Computed values

r2SCAN predicts that Cu₂Pt₂La₃Si₄ (space group Immm) has a mean interband ε2 from 800 to 2500 nm of 30.
r2SCAN gives ZrCuGeP (space group P4/nmm) a mean interband ε2 from 800 to 2500 nm of 31.
r2SCAN predicts that Ru₂La₃Ge₄ (space group C2/m) has a mean interband ε2 from 800 to 2500 nm of 32.
r²SCAN+rVV10 gives SnLa₄Te₂S (space group Imma) a mean interband ε2 from 800 to 2500 nm of 8.4.
r2SCAN gives ZnCuCaGe₂ (space group I4̄m2) a mean interband ε2 from 800 to 2500 nm of 11.
r2SCAN predicts that Zn₅ZrSc₂ (space group I4/mmm) has a mean interband ε2 from 800 to 2500 nm of 36.
r2SCAN predicts that Hf₄GeSiC₂ (space group P6̄m2) has a mean interband ε2 from 800 to 2500 nm of 22.
r2SCAN predicts that Ga₂La₃Ge₄ (space group C2/m) has a mean interband ε2 from 800 to 2500 nm of 27.
r2SCAN gives NbTi₄N (space group C2/c) a mean interband ε2 from 800 to 2500 nm of 49.
r2SCAN predicts that NaCl-type ZnSe has a mean interband ε2 from 800 to 2500 nm of 0.00.
r2SCAN gives IrCuCa₂N₂ (space group Pmmm) a mean interband ε2 from 800 to 2500 nm of 9.3.
r2SCAN predicts that Ga₃ZnSr₂ (space group Cm) has a mean interband ε2 from 800 to 2500 nm of 20.
r2SCAN predicts that In₆IrRh₅ (space group P2/m) has a mean interband ε2 from 800 to 2500 nm of 19.